{"compound": "Co3PdMn4", "space_group": "Im-3m, cubic", "method": "PET-OMat-S (machine-learned potential)", "minimum optical phonon frequency ω_min at the Γ point (imaginary modes negative) [cm⁻¹]": 125.8}
{"compound": "amorphous Ge0.49Sb0.2Se0.31", "method": "r²SCAN with HSE06's shift", "remark": "a learned potential made the glass; this method failed a lab check: Tauc gap, between like materials", "theoretical Tauc gap [eV]": 0.470}
{"compound": "KMgBr3", "space_group": "Pnma, orthorhombic", "method": "r²SCAN", "heat of formation [eV atom⁻¹]": -1.8}
{"compound": "Eu4PtPd", "space_group": "C2/m, monoclinic", "method": "PET-OMat-S (machine-learned potential)", "minimum optical phonon frequency ω_min at the Γ point (imaginary modes negative) [cm⁻¹]": 31.32}
{"compound": "Pb2(CN2)Cl2", "space_group": "C2/m, monoclinic", "method": "HSE", "theoretical smallest direct gap [eV]": 3.24, "theoretical fundamental gap including spin–orbit effects [eV]": 2.93, "theoretical direct gap Eg,dir with spin-orbit coupling included [eV]": 2.93}
{"compound": "Rb2TeSe2", "space_group": "Cmc21", "method": "r²SCAN+rVV10", "rms displacement u_rms of Se along [100] at T = 298 K [angstrom]": 0.133, "rms displacement of Se along the b axis at 298 K [angstrom]": 0.157, "rms thermal displacement of Se atoms parallel to c at 298 K [angstrom]": 0.146}
{"compound": "SrAgAs", "space_group": "P6_3/mmc, hexagonal", "method": "r²SCAN", "effective mass of electrons [m0]": 0.03}
{"compound": "BaAuSF", "space_group": "Cmme, orthorhombic", "system": "Eu-for-Ba substitution (Eu_Ba)", "method": "r²SCAN with HSE06 band edges", "number of unpaired electrons in the 0 charge state": 7}
{"compound": "HfWIn4", "space_group": "F-43m, cubic", "method": "HSE", "minimum optical phonon frequency ω_min at the Γ point (imaginary modes negative) [cm⁻¹]": -75.10}
{"compound": "La12Ni6Ge", "space_group": "Im-3, cubic", "method": "r²SCAN", "magnitude of the Ni quadrupole coupling constant [MHz]": 27.2, "highest zero-field quadrupole resonance frequency of the Ni nuclei [MHz]": 14.0, "electric field gradient (EFG) Vzz at germanium nuclei [×10²¹ V/m²]": 0.00}
{"compound": "KNaLiTlF6", "space_group": "P2_1, monoclinic", "method": "derived from HSE06, and from the study of self-trapping (r²SCAN, with the carrier's self-interaction removed), with any spin-orbit correction", "theoretical band gap (including any spin-orbit correction) minus the self-trapped electron level depth [eV]": 2.36}
{"compound": "CuP3O9", "space_group": "P2_12_12_1, orthorhombic", "method": "r²SCAN", "atomic volume [Å^3/atom]": 11}
{"compound": "MgCd3Se2Te2", "space_group": "Cmm2", "method": "TASK", "E_onset (α = 10 μm⁻¹) [eV]": 3.538, "reflectance at 589 nm [%]": 17.12, "real refractive index (589 nm)": 2.411, "real refractive index (193 nm)": 2.088, "k at 193 nm": 1.485}
{"compound": "Ru3Ir7", "space_group": "C2/m", "method": "r²SCAN", "reflectance at 450 nm [%]": 75, "reflectance at 550 nm [%]": 74, "reflectance at 633 nm [%]": 75, "reflectance at 650 nm [%]": 75}
{"compound": "HfZr3S8", "space_group": "R-3m, rhombohedral", "method": "r²SCAN and r²SCAN+rVV10", "highest polar LO phonon frequency [cm⁻¹]": 345}
{"compound": "Mg2CdZn2Te5", "space_group": "I-4m2", "method": "GGA-PBEsol", "effective mass of electrons [m0]": 0.11}